Simulation summary

BaAu2As2 (P21/m) was studied in DFT (r2SCAN), where its electronic density of states N(E_F) with SO coupling equals 0.41 per eV per atom.